Calculated properties

crystal & space group & functional & unit cell volume (Z = 1) [Å³] \\
\hline
monoclinic La$_2$OsFeSi$_4$ & Pm & r²SCAN & 149.6 \\